DFT results

- Sr2AlV2O9 in P21/m: r²SCAN+U unit-cell volume (Z = 2) 374.1 Å³
- SrPbO₃ in Cmcm: r2SCAN conventional cell volume (Z = 4) 289.2 Å³
- HfTi3O8 in C222: MACE-MPA-0 (machine-learned potential) cell volume V 297.5 Å³, number of formula units Z 2, volume per atom 12.40 Å³
- Cd₄P₂Se in P-6m2: PBEsol unit cell volume (7 atoms) 189.2 Å³, volume per atom 27.03 Å³
- Ba₃W₂Mo₂O₁₂ in P-4m2: r²SCAN+U unit cell volume (19 atoms) 264.7 Å³
- ZrSn₂CuN in P4/mmm: PET-OMAD-S (machine-learned potential) volume of the unit cell (5 atoms) 93.29 Å³
- CaTa2O6 in P4/mmm: HSE06 unit cell volume 120.3 Å³, number of formula units Z 1
- Bi₂SiO₅ in P-1: r2SCAN volume of the unit cell 232.3 Å³, number of formula units Z 2
- MoAlSi in Fdd2: r²SCAN+rVV10 unit-cell volume 338.6 Å³, number of formula units Z 8
- Pb₅SnSe₆ in C2/m: LDA unit-cell volume (24 atoms) 655.8 Å³, volume per atom 27.33 Å³
- Sc₃TiN₄ in Pm-3m: PBE unit cell volume 87.71 Å³, number of formula units Z 1
- MoFe₁₄Co in Cmmm: r2SCAN unit-cell volume (Z = 2) 378.2 Å³
- TiMn₂B₄ in Immm: r2SCAN conventional cell volume 119.0 Å³, number of atoms in the cell 14, volume per atom 8.500 Å³
- C15 TaV₂ in Fd-3m: HSE06 volume of the unit cell 354.1 Å³, number of formula units Z 8
- MgAgAs-type LuAuSn: r2SCAN unit cell volume 288.4 Å³, number of atoms in the cell 12
- W₂RuN in P6₃/mmc: r2SCAN unit cell volume (8 atoms) 100.2 Å³, volume per atom 12.52 Å³
- Pt in Fm-3m: TPSS cell volume V (4 atoms) 61.40 Å³
- Cs₂HgZnF₆ in Fm-3m: r²SCAN+rVV10 conventional cell volume 662.8 Å³, number of formula units Z 4, volume per atom 16.57 Å³
- zinc-blende SiGe: LDA unit cell volume 165.8 Å³, number of formula units Z 4, volume per atom 20.73 Å³
- BaSrMgWO6 in F-43m: r2SCAN unit cell volume (Z = 4) 515.2 Å³
- Cd3F2Br2Cl2 in Fmmm: r2SCAN volume of the unit cell 1028 Å³, number of atoms in the cell 36, volume per atom 28.56 Å³
- TiMo₆Al in Pm-3: PET-OMat-S (machine-learned potential) volume of the unit cell 125.3 Å³, number of atoms in the cell 8
- rock-salt MgSe in Fm-3m: r2SCAN cell volume 164.3 Å³, number of formula units Z 4
- Sc₂Te₃ in P2₁/m: r2SCAN volume of the conventional unit cell 306.7 Å³, number of formula units Z 2, volume per atom 30.67 Å³